First-principles data

Q: What does r2SCAN give for the (112̄) surface of BaCr(PO₄)₂ in C2/m (O termination above O and 2 O)?
A: The local magnetic moment of the topmost Cr atoms is 1.62 μB.

Task: estimate the r2SCAN result for ZrTi₅ in P6̄2m.
Answer: ω_p 3.20 eV, v_F,rms 2.81 ×10⁵ m/s, resistivity–mean free path product (ρλ) 14.5 ×10⁻¹⁶ Ω m², minimum plasma energy ħω_p 3.10 eV, maximum plasma energy ħω_p 3.24 eV and resistivity–mean free path product along the best axis 14.1 ×10⁻¹⁶ Ω m²

Task: estimate the r2SCAN result for BaLuO₆Br in P312.
Answer: lowest ω_opt(Γ) (< 0 if imaginary) 37.61 1/cm, average high-frequency dielectric constant 3.561 and n_∞ (orientational average) 1.887

Task: estimate the r2SCAN result for Sr₂ZnTeO₆ in P2₁/c.
Answer: shear elastic modulus 54 GPa and Young's modulus 143 GPa